We ran r2SCAN+U+rVV10 on Cs4FeO3 (space group P-1) and found that its elastic constant C24 is -2.0 GPa, its elastic constant C25 is -1.9 GPa, its elastic constant C26 is -2.3 GPa, its elastic constant C34 is -1.7 GPa, its elastic constant C35 is -0.4 GPa and its elastic constant C36 is -1.4 GPa.

When Ba2Fe2P2N (space group C2/m) is calculated with DFT-r2SCAN, the elastic constant C11 is 157 GPa, the elastic constant C12 is 19.4 GPa, the elastic constant C13 is 33.4 GPa, the elastic constant C22 is 117 GPa, the elastic constant C23 is 36.9 GPa and the elastic constant C33 is 88.0 GPa.